## Cs2MnI5 [P4/mmm]
r2SCAN+U+rVV10 results
Fermi-level density of states g(E_F) in the presence of SOC: 0.37 per eV per atom

## Hf2Al3C4 [P63/mmc]
DFT (r2SCAN) results
Fermi-level density of states g(E_F) in the presence of SOC: 0.09 per eV per atom
atomization energy per atom with SOC: 6.54 eV atom⁻¹

## S3 Sb1 Ti1 [Pnma]
r2SCAN+rVV10 results
Fermi-level density of states g(E_F) in the presence of SOC: 0.20 per eV per atom

## As1 Ga1 Ta1 [P4/nmm]
DFT (r2SCAN) results
Fermi-level density of states g(E_F) in the presence of SOC: 0.36 per eV per atom

## Ir1 Sc3 Zr1 [C2/m]
DFT (r2SCAN) results
Fermi-level density of states g(E_F) in the presence of SOC: 0.91 per eV per atom
atomization energy per atom with SOC: 5.23 eV atom⁻¹

## Ag3 Au1 La1 [P21/m]
DFT (r2SCAN) results
Fermi-level density of states g(E_F) in the presence of SOC: 0.55 per eV per atom

## Au3 Ni3 Te8 [R-3m]
r2SCAN+rVV10 results
Fermi-level density of states g(E_F) in the presence of SOC: 0.59 per eV per atom

## Ag1 Cu1 Hg1 Sn1 Te4 [I-4]
r2SCAN+rVV10 results
Fermi-level density of states g(E_F) in the presence of SOC: 0.02 per eV per atom

## Au5 Sr1 Y4 [P4/mmm]
DFT (r2SCAN) results
Fermi-level density of states g(E_F) in the presence of SOC: 0.48 per eV per atom

## Ca1 O6 Pa1 Sr2 [P21/c]
DFT (r2SCAN) results
Fermi-level density of states g(E_F) in the presence of SOC: 0.47 per eV per atom

## Sr11CaSb9 [Iba2]
r2SCAN+rVV10 results
Fermi-level density of states g(E_F) in the presence of SOC: 0.32 per eV per atom

## MgPd4Pt3 [C2/m]
DFT (r2SCAN) results
Fermi-level density of states g(E_F) in the presence of SOC: 1.11 per eV per atom

## Sr8Pd2Pt [C2/m]
DFT (r2SCAN) results
Fermi-level density of states g(E_F) in the presence of SOC: 0.49 per eV per atom

## Ag4 Se5 Sn2 [R-3m]
r2SCAN+rVV10 results
Fermi-level density of states g(E_F) in the presence of SOC: 0.49 per eV per atom

## Au4 Ba1 In6 [P-6m2]
DFT (r2SCAN) results
Fermi-level density of states g(E_F) in the presence of SOC: 0.34 per eV per atom

## Hf8FeZn2 [C2/m]
DFT (r2SCAN) results
Fermi-level density of states g(E_F) in the presence of SOC: 0.59 per eV per atom
atomization energy per atom with SOC: 5.13 eV atom⁻¹

## As2 Cu9 S12 Sb1 [I-42m]
DFT (r2SCAN) results
Fermi-level density of states g(E_F) in the presence of SOC: 0.06 per eV per atom

## Au1 Ga1 Sc1 [P-6m2]
DFT (r2SCAN) results
Fermi-level density of states g(E_F) in the presence of SOC: 0.30 per eV per atom

## Ba2 Mg1 O6 Sb1 [R-3m]
DFT (r2SCAN) results
Fermi-level density of states g(E_F) in the presence of SOC: 0.44 per eV per atom

## Au5 Ca2 Zn12 [R-3m]
DFT (r2SCAN) results
Fermi-level density of states g(E_F) in the presence of SOC: 0.29 per eV per atom

## Co1 Hf1 Ni1 Pt1 [Pmmm]
DFT (r2SCAN) results
Fermi-level density of states g(E_F) in the presence of SOC: 0.31 per eV per atom
atomization energy per atom with SOC: 5.71 eV atom⁻¹

## Ag2 Ca1 Sb2 [Cmcm]
DFT (r2SCAN) results
Fermi-level density of states g(E_F) in the presence of SOC: 0.36 per eV per atom

## Cu6 Ge1 S8 Ta1 [P63mc]
DFT (r2SCAN) results
Fermi-level density of states g(E_F) in the presence of SOC: 0.42 per eV per atom

## Bi3 C2 Y6 [I4/mmm]
r2SCAN+rVV10 results
Fermi-level density of states g(E_F) in the presence of SOC: 0.31 per eV per atom